First-principles data

LDA gives chalcopyrite InCuTe2 a wavenumber of the lowest-lying optical phonon at the Brillouin zone centre (negative if imaginary) of 46.56 cm^-1. HSE06 with spin–orbit coupling predicts that electrons in CaRh2O4 [Pnma] has a maximum PF/τ at 300 K of 7.7 ×10¹⁰ W/(m K² s), a maximum PF/τ at 600 K of 19 ×10¹⁰ W/(m K² s) and a maximum PF/τ at 900 K of 28 ×10¹⁰ W/(m K² s). r²SCAN gives AgF2 [Cmce] a 11 component of the elastic stiffness tensor in Voigt notation of 128 GPa, a 12 component of the elastic stiffness tensor in Voigt notation of 24.0 GPa, a 13 component of the elastic stiffness tensor in Voigt notation of 56.6 GPa, a 22 component of the elastic stiffness tensor in Voigt notation of 61.5 GPa, a 23 component of the elastic stiffness tensor in Voigt notation of 35.3 GPa and a 33 component of the elastic stiffness tensor in Voigt notation of 94.3 GPa. r²SCAN gives the (211) surface of WMo2Re [Fm-3m] a surface energy γ of 3.24 J/m2. r²SCAN predicts that Y3Sb5O12 [I-43m] (remark: without LO-TO splitting) has a maximum zone-center phonon frequency (no LO-TO splitting) of 685 cm^-1. r2SCAN+rVV10 with HSE06 band edges gives interstitial Zr in 1T-ZrSe2 [P-3m1] (remark: further charges may be stable) a transition level ε(4+/3+) measured from the VBM of 0.82 eV, a transition level ε(4+/3+) measured down from the CBM of 0.14 eV, a transition level ε(3+/2+) measured from the VBM of 0.89 eV, a transition level ε(3+/2+) measured down from the CBM of 0.08 eV, a transition level ε(2+/+) measured from the VBM of 0.93 eV and a transition level ε(2+/+) measured down from the CBM of 0.03 eV. HSE gives a vanadium-on-Zn substitution in InZnPS [R3m] a transition level ε(+/0) measured from the VBM of 0.61 eV and a transition level ε(+/0) measured down from the CBM of 1.08 eV. r2SCAN with spin–orbit coupling predicts that hole transport in Ca2Ba2P2S [I4/mmm] (remark: The undoped crystal's own electrons and holes change the coefficient by 10 μV/K or more up to 10¹⁹ per cm³ at 900 K, and the second set's often at heavier doping and lower temperature too. Those values hang on the gap, and on giving electrons and holes the same relaxation time. r2SCAN usually makes a gap too narrow. HSE06 gives these bands a gap of 1.13 eV) has a Seebeck coefficient (1e+19 cm⁻³ doping, 900 K) of 473 μV/K, a Seebeck coefficient (1e+20 cm⁻³ doping, 900 K) of 309 μV/K and a Seebeck coefficient (1e+21 cm⁻³ doping, 900 K) of 137 μV/K. r²SCAN gives ZnSrPoO5 [C2/c] a volume of 14.7 Å^3/atom. r²SCAN gives Ni6MnHf [P63/mmc] an absolute value of the spin moment μ_S at the Mn site (SOC included) of 3.65 μ_B, an absolute value of the spin moment μ_S at the Ni site (SOC included) of 0.39 μ_B and a net spin magnetic moment including spin–orbit interaction of 5.39 μB per formula unit. r²SCAN predicts that ScAgSe2 [P42/m] has a volume of 31.3 Å^3/atom. r²SCAN gives a dilute Si solute in CoPt3 [Pm-3m] (remark: it replaces Co) an enthalpy of dissolution per solute atom at saturation of 1.25 eV and a change in volume on solute incorporation of 0.5 Å³ per solute atom. HSE predicts that CuAsO2 [P-1] has a calculated E_g of 2.38 eV. GGA-PBEsol gives a neutral Ag vacancy in Al2AgCo [Fm-3m] (32-atom cell, from the pure elements) an energy of formation of -0.39 eV. r2SCAN+rVV10 gives a cubic ZrO2(111)/rhombohedral InSe(0001) stack a work of separation of 0.261 J/m2, a shortest interatomic distance across the interface of 3.23 Å and an interface dipole Δ of 0.00739 eV. HSE gives the (001) Au2BaS2 surface [I41/amd] (terminated by half a layer of BaS2 over 2 Au, from the bulk band edges) a surface electron affinity (EA) of 2.77 eV. GGA-PBEsol gives CuAu3 [I4/mmm] an electronic DOS in a window of about ±0.2 eV centered on the Fermi energy of 0.273 states/eV per atom and an average Fermi velocity of 11.30 10⁵ m/s. HSE gives a Zr-on-Y substitution in huntite-type YAl3B4O12 a transition level ε(2-/3-) measured from the VBM of 7.20 eV and a transition level ε(2-/3-) measured down from the CBM of 0.17 eV. r2SCAN shifted to the HSE06 gap gives CuLiK2F6 [Fm-3m] a direct-transition absorption onset at α = 10 × 10⁴ cm⁻¹ of 4.29 eV, an α_direct at λ = 589 nm of 0.00 per μm and an ideal solar cell efficiency for a 0.5 μm thick absorber with direct absorption only of 0.0 %. r²SCAN gives the (001) surface of SrLaCuS3 [Pnma] a surface energy γ of 0.52 J/m2. As measured, CrCoO4 (phase not stated) has a density of 4 g/cm³ (298 K). r2SCAN+U gives CrCoO4 [Cmcm] a density ρ of 4.07 g/cc and an energy above the convex hull of competing phases of -36 meV per atom. GGA-PBEsol predicts that SiGeO4 [P1] has a wavenumber of the lowest-lying optical phonon at the Brillouin zone centre (negative if imaginary) of 61.82 cm^-1, an average high-frequency dielectric constant of 2.799 and a zero-frequency electronic refractive index (directional average) of 1.673. r²SCAN gives GaAl6P3As4 [C2/m] a wavenumber of the lowest-lying optical phonon at the Brillouin zone centre (negative if imaginary) of 71.24 cm^-1. r²SCAN predicts that Ag5PO4F2 [Amm2] has a valence-band separation E_v1 − E_v2 of 0.37 eV. r²SCAN gives marcasite-type RuAs2 a 0 K compliance matrix element S11 of 3.77 1/TPa, a 0 K compliance matrix element S22 of 2.77 1/TPa, a 0 K compliance matrix element S33 of 4.39 1/TPa, a 0 K compliance matrix element S12 of -0.81 1/TPa, a 0 K compliance matrix element S13 of -1.39 1/TPa and a 0 K compliance matrix element S23 of -0.11 1/TPa. PBEsol+U gives FeEuGe3 [I4mm] a volume of 18.3 Å^3/atom. HSE06 with independent particles gives CuPN2 [I-42d] (wavelength: 589) an α_HSE06(589 nm) of 0 per μm, an electronic dielectric constant ε_∞ (HSE06, IPA) of 5.02 and an Abbe number ν_d calculated with HSE06 bands of 30.4. When AuGa2 (Fm-3m) is measured, a = 6.06 Å (C1 (fluorite or antifluorite type)). GGA-PBEsol predicts that AuGa2 [Fm-3m] has a density ρ of 9.929 g/cc, an average nearest-neighbour interatomic distance of 2.634 Å, an a of 6.083 Å and a mean distance between the gallium site and the 4 closest atoms of 2.634 Å. r2SCAN+rVV10 predicts that Tl3Ce3TiS8 [R-3m] has an absolute value of the spin moment μ_S at the Ce site (SOC included) of 0.93 μ_B and a net spin magnetic moment including spin–orbit interaction of 1.07 μB per formula unit. r²SCAN predicts that Ga2Rh2ScLa [P-3m1] has a bandwidth of hyperbolic dispersion of 0.00 eV and a ⟨ε_2^inter⟩ (800–2500 nm) of 33. r²SCAN predicts that OsK2Rb3O6 [C2/m] has a N_v at 300 K of 7.6e+20 per cm³, a spacing between the uppermost valence band and the next one of like spin of 1.68 eV and a splitting between the highest spin-up and highest spin-down valence states of 1.45 eV. r²SCAN predicts that amorphous B62Si26Zr12 oxide (remark: a learned potential made the glass) has a DC dielectric constant of 4.858.